Calculations on Al₃In₄P₆Sb in R3m, no. 160 with PET-OMAD-S (machine-learned potential) yield a unit cell volume (hexagonal axes) of 1023 Å³ and a number of atoms in the cell of 42.

With DFT-PBEsol, we obtain for B₇CCrV in Pm, no. 6 a cell volume V (10 atoms) of 72.72 Å³.

Calculations on Be₂O₃Zn in I4̄m2, no. 119 with HSEsol yield a cell volume V (Z = 2) of 97.44 Å³.

With DFT-PBE, we obtain for SnO2 in P3121 a volume of the conventional unit cell (9 atoms) of 166.1 Å³.

Calculations on CuAu-ordered CuInS2 in P-4m2 with DFT-HSE06 yield a conventional cell volume of 85.81 Å³, a number of atoms in the cell of 4 and a volume per atom of 21.45 Å³.

Calculations on BeTi2O4 in Fd-3m with DFT-PBE yield a unit cell volume of 524.7 Å³ and a number of formula units Z of 8.

Calculations on CoZr₂ in I4/mcm, no. 140 with DFT-PBEsol yield a unit cell volume (Z = 4) of 211.9 Å³.

With r2SCAN+rVV10, we obtain for Sb₅Sn₃Ti in P4̄3n, no. 218 a unit cell volume of 1965 Å³ and a number of atoms in the cell of 72.

Calculations on Cl₂CsILi₂ in I4̄2m, no. 121 with DFT-r2SCAN yield a cell volume (24 atoms) of 708.1 Å³.

With PET-OMAD-S+D3(BJ) (machine-learned potential), we obtain for AsCa₂NaO in P4/mmm, no. 123 a unit cell volume (5 atoms) of 91.10 Å³ and a volume per atom of 18.22 Å³.

With DFT-HSE06, we obtain for BeIr₂O₄ in Pnma, no. 62 a unit cell volume (28 atoms) of 276.1 Å³.

With DFT (LDA), we obtain for MnCdTe2 in R3m (remark: not the ground state) a unit cell volume (hexagonal axes, 12 atoms) of 378.3 Å³.